Simulation summary

At the r²SCAN+rVV10 level, ZnSe7 (C2) shows a magnetic moment of 0.00 μB/formula unit.
At the r2SCAN meta-GGA level, Ca3Mn3N5 (P-1) shows a net magnetisation per formula unit of 0.00 Bohr magnetons.
At the HSE06+D3 level, orthorhombic KLuZnS3 (Cmcm) shows a magnetic moment of 0.00 μB/formula unit.
According to r2SCAN meta-GGA, tetragonal NaYF4 (sodium yttrium fluoride) (P4/mmm) has a total spin moment of 0.00 μB per formula unit.
According to r2SCAN meta-GGA, NpN (Fm-3m) (remark: another spin order may be lower) has a magnetic moment of 3.27 μB/formula unit.
According to HISS, monoclinic GdCoPbSi2 (C2) (remark: another spin order may be lower) has a net moment per formula unit of 6.74 μB.
At the r2SCAN meta-GGA level, orthorhombic SmAgAs2 (Pnma) (remark: 4f moments left out) shows a total spin moment per formula unit of 0.00 μB.
At the r²SCAN+U level, orthorhombic TlFeO(CO3) (Pbcm) shows a magnetic moment of 0.00 μB per formula unit.